{"formula": "trigonal Mg(OH)2(0001) grown on tetragonal WSi2(001)", "xc": "r2SCAN+rVV10", "remark": "an idealized interface; this method failed its lab check", "inverse interface capacitance with frozen ions [m²/F]": 3.1, "added equivalent oxide thickness with frozen ions [Å]": 1.1}